Simulation summary

MnAuNiIn (F-43m) was studied in DFT-PBEsol, where its volume of the conventional unit cell (Z = 4) equals 245.8 Å³ and its volume per atom equals 15.36 Å³.
Within PBE+U, Ni3BiLi4O8 (R-3m) is found to have a unit-cell volume (hexagonal axes) of 471.4 Å³ and a number of formula units Z of 3.
Within DFT (r2SCAN), Al2InP2As (P63mc) is found to have a conventional cell volume (12 atoms) of 275.5 Å³ and a volume per atom of 22.96 Å³.
BiTe (bismuth monotelluride) (R-3m) was studied in vdW-DF-cx, where its volume of the conventional unit cell (hexagonal axes, 6 atoms) equals 198.1 Å³.
Within DFT-PBEsol, Ag2CaLi2P2 (R-3m) is found to have a cell volume (hexagonal axes) of 353.8 Å³ and a number of formula units Z of 3.
Within DFT-PBE, Sb4As2PNF2 (Cm) is found to have a conventional cell volume (Z = 2) of 473.3 Å³ and a volume per atom of 23.67 Å³.
TiRhCu (Cmcm) was studied in DFT (r2SCAN), where its volume of the unit cell equals 164.9 Å³ and its number of atoms in the cell equals 12.
CdSnO2 (P4mm) was studied in DFT (LDA), where its unit-cell volume (Z = 1) equals 64.28 Å³.
Within DFT (r2SCAN), GeTe3 (P4/mmm) is found to have a conventional cell volume of 119.5 Å³ and a number of formula units Z of 1.
Within r2SCAN+rVV10, V3In2Cl8 (C2/m) is found to have a unit cell volume (Z = 2) of 636.7 Å³.
Within PET-MAD-S 1.6 (machine-learned potential), Au2Rb5KBr4 (C2/m) is found to have a cell volume of 980.7 Å³, a number of atoms in the cell of 24 and a volume per atom of 40.86 Å³.
Within r2SCAN+rVV10, CoSn3F3 (R3m) is found to have a unit cell volume (hexagonal axes, Z = 3) of 362.0 Å³ and a volume per atom of 17.24 Å³.
wurtzite BeS (P63mc) was studied in DFT-PBEsol, where its volume of the unit cell (Z = 2) equals 56.66 Å³.
PbFCl-type yttrium fluorosulfide was studied in AM05, where its conventional cell volume equals 94.95 Å³ and its number of atoms in the cell equals 6.
Cu2BeGeSeS3 (Cm) was studied in DFT (r2SCAN), where its volume of the unit cell (Z = 2) equals 286.1 Å³.
PtMo2Ti3 (P4/mmm) was studied in TM, where its unit cell volume equals 93.37 Å³ and its number of atoms in the cell equals 6.
CaTlI3 (R3c) was studied in vdW-DF-cx, where its unit cell volume (hexagonal axes, Z = 6) equals 1260 Å³.
Within r2SCAN+U+rVV10, VRaHO2 (Cmcm) is found to have a unit-cell volume of 544.0 Å³ and a number of formula units Z of 8.
Sn2GeSiO8 (Imm2) was studied in DFT (r2SCAN), where its unit cell volume equals 247.7 Å³, its number of formula units Z equals 2 and its volume per atom equals 10.32 Å³.
SnAuCuAg (F-43m) was studied in DFT (LDA), where its unit cell volume equals 265.4 Å³ and its number of atoms in the cell equals 16.
Within DFT (r2SCAN), CuRuTaTi (P4mm) is found to have a unit cell volume of 59.29 Å³ and a number of formula units Z of 1.
Nb3TaS8 (P-6m2) was studied in PBE+D3(BJ), where its unit cell volume equals 225.4 Å³, its number of formula units Z equals 1 and its volume per atom equals 18.78 Å³.
Within DFT-PBEsol, Ni6Rh3Co3Zr4 (Fmmm) is found to have a volume of the unit cell of 845.3 Å³ and a number of formula units Z of 4.
Within DFT (LDA), Li2TaSe2 (P-4m2) is found to have a unit cell volume of 95.28 Å³, a number of formula units Z of 1 and a volume per atom of 19.06 Å³.
rock-salt BaO (Fm-3m) was studied in PET-OMat-S (machine-learned potential), where its cell volume V (Z = 4) equals 176.6 Å³.
Within DFT-PBEsol, SnInTi6 (P-6m2) is found to have a unit cell volume (Z = 1) of 139.2 Å³.
R8 germanium was studied in GFN1-xTB (tight binding), where its unit-cell volume (hexagonal axes, 24 atoms) equals 538.2 Å³.
Sc2YN3 (Cmcm) was studied in hybrid DFT (HSE06), where its conventional cell volume equals 349.0 Å³ and its number of atoms in the cell equals 24.
Within PET-OMat-S (machine-learned potential), pyrite-type zinc disulfide is found to have a unit cell volume (12 atoms) of 216.0 Å³.
Within DFT (r2SCAN), PdCuCo6 (Pmm2) is found to have a volume of the unit cell (Z = 1) of 91.49 Å³ and a volume per atom of 11.44 Å³.
Within MACE-MPA-0 (machine-learned potential), Be4Mg3STe6 (R3m) is found to have a volume of the unit cell (hexagonal axes, 42 atoms) of 1096 Å³.
Within DFT (r2SCAN), Hf3Ni4Ge4 (Immm) is found to have a conventional cell volume (22 atoms) of 321.8 Å³.